Calculated properties

According to PET-OMat-S (machine-learned potential), Ag3AuIn8 (P422, no. 89) has a unit cell volume of 280.7 Å³, a number of atoms in the cell of 12 and a volume per atom of 23.40 Å³. According to GFN1-xTB (tight binding), Ni4Si3Ge (Pm, no. 6) (remark: doubtful: it relaxed to a cell whose proportions differ from the given one's by over 8%) has a unit cell volume of 110.5 Å³ and a number of atoms in the cell of 8. At the r²SCAN+rVV10 level, Rb2Zn5O6 (P-4m2, no. 115) shows a unit cell volume of 185.9 Å³ and a number of atoms in the cell of 13. According to r²SCAN, YRhAu2 (I4/mmm, no. 139) has a unit cell volume of 145.3 Å³ and a number of atoms in the cell of 8. At the r²SCAN level, rock salt germanium(II) selenide shows a unit cell volume (8 atoms) of 177.4 Å³. At the r²SCAN level, Be3Al2C3 (P3m1, no. 156) shows a unit cell volume (8 atoms) of 70.80 Å³. At the r²SCAN+D3(BJ) level, HfSn2Se6 (P-3m1, no. 164) shows a unit cell volume of 233.7 Å³, a number of atoms in the cell of 9 and a volume per atom of 25.97 Å³. At the r²SCAN level, Ta2Mo4CrWN4 (I4mm, no. 107) shows a unit cell volume (24 atoms) of 288.7 Å³. At the r²SCAN level, Mg3Au2Hg (P4/mmm, no. 123) shows a unit cell volume of 110.2 Å³ and a number of formula units Z of 1. According to GGA-PBEsol, TaNbCu3In3 (P4mm, no. 99) has a unit cell volume (8 atoms) of 134.3 Å³. At the MACE-MPA-0 (machine-learned potential) level, Zr2TiTaSi8 (P2, no. 3) shows a unit cell volume of 183.3 Å³ and a number of atoms in the cell of 12. According to GGA-PBE, Rb2ZnSiO4 (Pc, no. 7) has a unit cell volume (Z = 2) of 259.8 Å³. At the r²SCAN level, RbLi2Cd2F7 (I4/mmm) shows a unit cell volume (24 atoms) of 337.7 Å³ and a volume per atom of 14.07 Å³. At the vdW-DF3-opt2 level, Sc3GaSi2 (Immm, no. 71) shows a unit cell volume of 220.8 Å³, a number of atoms in the cell of 12 and a volume per atom of 18.40 Å³. According to PET-MAD-S 1.6 (machine-learned potential), Sn3GeSi2N8 (Pm, no. 6) has a unit cell volume of 189.0 Å³, a number of formula units Z of 1 and a volume per atom of 13.50 Å³. According to r²SCAN+rVV10, YAcCl6 (P-3, no. 147) has a unit cell volume (Z = 2) of 413.9 Å³.